ordered Ba₀.₅Ca₁.₅Mg (P4/mmm) by r2SCAN -> energy above hull 33 meV/atom, cohesive energy 1.98 eV/atom, states at Fermi level 0.88 per eV per atom, unenhanced Sommerfeld coefficient 6.21 mJ/(mol K²), density 2.19 g/cm³
CaRh₃Sn₂ (P6/mmm) by r2SCAN -> energy above hull 30 meV/atom, cohesive energy 4.73 eV/atom, states at Fermi level 0.41 per eV per atom, unenhanced Sommerfeld coefficient 5.82 mJ/(mol K²), density 8.22 g/cm³, formation energy with spin-orbit coupling -0.569 eV/atom
Y₅Si₂Bi (I4/mcm) by r2SCAN -> energy above hull 27 meV/atom, cohesive energy 4.83 eV/atom, states at Fermi level 0.69 per eV per atom, unenhanced Sommerfeld coefficient 12.96 mJ/(mol K²), density 5.59 g/cm³, formation energy with spin-orbit coupling -0.787 eV/atom
Sc₂InSn₃ (I4₁/amd) by r2SCAN -> energy above hull 0.0 meV/atom, cohesive energy 3.86 eV/atom, states at Fermi level 0.41 per eV per atom, unenhanced Sommerfeld coefficient 5.82 mJ/(mol K²), density 6.68 g/cm³, formation energy with spin-orbit coupling -0.487 eV/atom
RhPdSn (P6₃/mmc) by r2SCAN -> energy above hull 19 meV/atom, cohesive energy 4.71 eV/atom, states at Fermi level 0.36 per eV per atom, unenhanced Sommerfeld coefficient 2.55 mJ/(mol K²), density 11.17 g/cm³, formation energy with spin-orbit coupling -0.439 eV/atom
SrPdAuGa₂ (P4/nmm) by r2SCAN -> energy above hull 31 meV/atom, cohesive energy 3.68 eV/atom, states at Fermi level 0.47 per eV per atom, unenhanced Sommerfeld coefficient 5.50 mJ/(mol K²), density 8.51 g/cm³, formation energy with spin-orbit coupling -0.685 eV/atom
TiTaWAl (P4mm) by r2SCAN -> energy above hull 40 meV/atom, cohesive energy 6.30 eV/atom, states at Fermi level 0.56 per eV per atom, unenhanced Sommerfeld coefficient 5.24 mJ/(mol K²), density 11.11 g/cm³, formation energy with spin-orbit coupling -0.241 eV/atom
CaLa₂Zn₈ (Immm) by r2SCAN -> energy above hull 40 meV/atom, cohesive energy 2.30 eV/atom, states at Fermi level 0.59 per eV per atom, unenhanced Sommerfeld coefficient 15.2 mJ/(mol K²), density 6.07 g/cm³
Pd12Cu6Au (R-3) by r2SCAN -> energy above hull 19 meV/atom, cohesive energy 4.07 eV/atom, states at Fermi level 1.05 per eV per atom, unenhanced Sommerfeld coefficient 47.1 mJ/(mol K²), density 11.52 g/cm³, formation energy with spin-orbit coupling -0.073 eV/atom
Sr₃In₂Si₂ (Immm) by r2SCAN -> energy above hull 67 meV/atom, cohesive energy 3.30 eV/atom, states at Fermi level 0.26 per eV per atom, unenhanced Sommerfeld coefficient 4.27 mJ/(mol K²), density 4.31 g/cm³
Cu₈Ga₂Al (C2/m) by r2SCAN -> energy above hull 22 meV/atom, cohesive energy 3.80 eV/atom, states at Fermi level 0.28 per eV per atom, unenhanced Sommerfeld coefficient 7.2 mJ/(mol K²), density 8.33 g/cm³
SrPt₆Al₁₂ (R3̄m) by r2SCAN -> energy above hull 79 meV/atom, cohesive energy 5.04 eV/atom, states at Fermi level 0.12 per eV per atom, unenhanced Sommerfeld coefficient 5.1 mJ/(mol K²), density 8.05 g/cm³, formation energy with spin-orbit coupling -0.874 eV/atom